r2SCAN+rVV10 gives a Ta3Al2C(100)/SrO2(001) junction (remark: this method failed a lab check: work of separation) a work of separation (WoS) of 6.86 J m⁻².
r2SCAN+rVV10 shifted to the HSE06 gap gives C4H3Cl4O4Rb (P-1) a direct-transition absorption onset at α = 1 × 10⁴ cm⁻¹ of 5.79 eV, a calculated excess of the optical onset over the energy gap of 0.08 eV, a direct-transition absorption onset at α = 10 × 10⁴ cm⁻¹ of 6.53 eV, a direct absorption coefficient at 589 nm of 0.00 per μm and an ideal solar conversion efficiency of a 0.5 micron thick PV cell without phonon-assisted absorption of 0.0 %.
r2SCAN+rVV10 predicts that KC2O4N5·2H2O (P1) has a per-atom electron population of the occupied N(2p) states of 2.9, a barycentre of the filled part of the N 2p band referenced to the valence band edge E_v of -4.47 eV, a per-atom electron population of the occupied H(1s) states of 0.4 and a barycentre of the filled part of the H 1s band referenced to the valence band edge E_v of -5.66 eV.
r2SCAN gives MgY5Zn4 (001) (P4/mmm) (Y-terminated, with Zn beneath) a workfunction of 3.11 eV.
PBEsol+DMFT gives Pb substituting for Ti in TiCo (Pm-3m) (1 in 16) a largest persistent d-electron local moment in the paramagnet of 0.515 Bohr magnetons and a maximum instantaneous local moment of a d shell of 1.624 Bohr magnetons.
r2SCAN gives La2PSi (Cmcm) a κ-weighted median phonon MFP (r2SCAN, BTE, 600 K) of 29.4 nm and a four-phonon scattering rate of heat-carrying phonons normalized to their total rate at 600 K (Boltzmann equation, r2SCAN functional) of 12.4 %.
r2SCAN gives In3Ir2Nb3 (P-62m) an unscreened Drude plasma energy of 3.19 eV, a minimum unscreened plasma energy over polarizations of 2.82 eV, a lowest plasmon energy of 14.14 eV, a solar absorptance at zero transmittance of 41 %, a daylight transmittance of a 10 nm film of 19 % and a spectral width of the hyperbolic regime of 0.00 eV.
r2SCAN+SOC gives As6Ca5In2 (Pbam) a spin splitting of the valence band of 0.00 meV, a valence-band spin-splitting coefficient α of 0.00 eV Å, an energy separation of the spin-split conduction bands of 0.00 meV and a conduction band spin splitting parameter α_c of 0.00 eV Å.
r2SCAN+U and HSE06 predicts that double perovskite Ca2FeO6Ta has a static dielectric constant κ of 33.1. When Ca(Fe0.5Ta0.5)O3 (alloy, perovskite) is measured, the static permittivity is 32 (ceramic, microwave frequency).
r2SCAN gives δ-Au2C4N4Zn an average QTAIM atomic volume of Zn of 11.3 Å³, an average QTAIM atomic volume of Au of 28.0 Å³, an average QTAIM atomic volume of C of 11.7 Å³ and an average QTAIM atomic volume of N of 20.7 Å³.
r2SCAN predicts that GaO6OsSr (P312) has a VB1–VB2 splitting in the spin channel of the VBM of 1.53 eV.
r2SCAN+rVV10 predicts that Rh2Sb4Sr3 (C2/m) has an interband imaginary permittivity ε″ at 3 eV of 9.3 and an interband imaginary permittivity ε″ at 5 eV of 6.8.
HSE06+BSE predicts that CaPO3 (R-3) has a reflectance R at λ = 589 nm of 17.43 % and a refractive index n (λ = 589 nm) of 2.434.
r2SCAN+rVV10 predicts that BaMn2Sb2 (I4/mmm) has a root-mean-square displacement of Ba along one axis at 298 K of 0.123 angstrom, a root-mean-square displacement of Mn along one axis at 298 K of 0.110 angstrom and a root-mean-square displacement of Sb along one axis at 298 K of 0.104 angstrom.
HSE06+SOC gives electrons in Ag3PO4 (P-43n) a max. power factor/τ (T = 300 K) of 2.7 ×10¹⁰ W/(m K² s), a max. power factor/τ (T = 600 K) of 7.4 ×10¹⁰ W/(m K² s) and a max. power factor/τ (T = 900 K) of 13 ×10¹⁰ W/(m K² s).
r2SCAN with the coupling to phonons gives Nb2Ru6B (Fm-3m) (spin-orbit: if heavy) a linear specific heat coefficient γ_el (r2SCAN, incl. any SOC correction) of 19.49 mJ/(mol K²).